Compound, Space group, Case, Functional, Remark, Result, expt.
gallium aluminum fluoride (GaAlF6), "R-3, No. 148", "(11-20) surface plane, top layer half a layer of F, then half a layer of F and F, from the bulk band edges", r²SCAN, -, surface electron affinity (EA) 5.1 eV, -
MnFeO3, Ibca, -, r²SCAN+U, -, V/N 11 Å³ per atom, -
Ta(110)/BeAl2O4(101) stack, -, -, r²SCAN+rVV10 with HSE06 band edges, -, Schottky barrier to the conduction band 3.98 eV, -
mercury plutonium vanadium oxide (HgPuV2O8), "C2/m, No. 12", -, HSE06, -, calculated bandgap energy 3.1 eV, -
K4(O2)6Cl, "Im-3, No. 204", -, r²SCAN shifted to the HSE06 gap, -, 589 nm absorption coefficient due to k-conserving transitions 8.5 per μm; ideal PCE at 0.5 μm absorber thickness (direct transitions only) 22.6 %, -
27R-SiC, R3m, -, HSE06, -, high-frequency dielectric constant 6.46; index of refraction (n) 2.54; birefringence 0.044; below-gap reflectance 0.190; high-frequency polarizability α∞ 3.18 Å³ per formula unit, "SiC (phase not stated): electronic permittivity 6.7 (table mostly at 300 K), size of the birefringence 0.043 (single crystal, at 589 nm); SiC (wurtzite, P63mc): refractive index 2.648 (at 589.5 nm)"
barium strontium calcium oxide (Ba3SrCa2O6), "P-62m, No. 189", -, rigid-ion Morse (force field), -, Voigt–Reuss–Hill shear modulus 33.22 GPa; E_VRH 86.28 GPa; frequency of the highest optical mode at Γ in the computed cell 535.7 cm⁻¹; alloy formation enthalpy from the P-6m2 parent compounds BaSrO2 and BaCaO2 6.701 meV atom⁻¹; Poisson's ratio (Voigt–Reuss–Hill average) 0.298; vL (polycrystal) 4.659 km/s, -
silver niobium fluoride (AgNb2F12), "P-1, No. 2", -, r²SCAN+rVV10, -, rate of change of the band gap with pressure -59.3 meV/GPa; calculated ∂Eg/∂(ln V) 1.20 eV; calculated dE_g^dir/d ln V 1.21 eV; log-log slope of magnetic moment versus volume 0.03; bulk modulus 20.3 GPa, -
silver nickel manganese oxide (Ag2NiMnO4), "P2/m, No. 10", -, r²SCAN+U, -, mean net atomic charge of Ag from Bader analysis 0.54 e; mean net atomic charge of Ni from Bader analysis 1.33 e; mean net atomic charge of Mn from Bader analysis 1.99 e; mean net atomic charge of O from Bader analysis -1.10 e, -
bismuth gallium aluminum nitride (BiGa2AlN4), "C2, No. 5", -, optB88-vdW, -, calculated bandgap energy 0.4 eV, -
Na2PoCl6, "Pnnm, No. 58", -, r²SCAN+rVV10, -, energy above hull (E_hull) 0.0 meV atom⁻¹; atomisation energy per atom 2.89 eV per atom; mass per unit volume 3.16 g/cm^3; ΔEf with SOC -1.424 eV per atom, -
lanthanum iridium germanide (LaIrGe), "Pnma, No. 62", -, r²SCAN, -, product of resistivity and electron mean free path along the least favourable axis 22.9 ×10⁻¹⁶ Ω m², -
chalcopyrite-type CuPN2, -, "-3.6% uniaxial strain along [001], other dimensions held", PBEsol, -, E(ε) − E(0) 14.02 meV atom⁻¹; uniaxial tensile stress (negative in compression) -13.38 GPa, -
AlBN2, "Cm, No. 8", at 1.5 GPa, optB88-vdW, -, V/N 9 Å³ per atom, -
C4H12N2O10Se2V2, "P21/c, No. 14", -, r²SCAN+rVV10, -, mean net atomic charge of N from Bader analysis -1.14 e; mean net atomic charge of H from Bader analysis 0.23 e; mean net atomic charge of V from Bader analysis 2.27 e; mean net atomic charge of C from Bader analysis 0.29 e; mean net atomic charge of O from Bader analysis -1.05 e; mean net atomic charge of Se from Bader analysis 2.13 e, -
MnGa4, Im-3m, at 300 K, r²SCAN, "metallic, and in good metals electrons carry most of the heat; the lattice part leaves out scattering by electrons, so may be too high", lattice thermal conductivity 8.2 W/m·K; κ_lat without phonon-isotope scattering 8.3 W/m·K; lattice thermal conductivity at a grain size of 100 nm 5.7 W/m·K; thermal diffusivity due to phonons 3.7 mm²/s; CV per unit volume 2.24 MJ/(m³ K); anharmonic phonon linewidth as a percentage of phonon frequency (weighted by heat capacity) 1.2, -